{"compound": "NaCd4P3", "space_group": "R-3m, #166", "method": "HSE06 with spin–orbit coupling", "intrinsic thermopower at 600 K [μV/K]": -403, "intrinsic thermopower at 900 K [μV/K]": -274}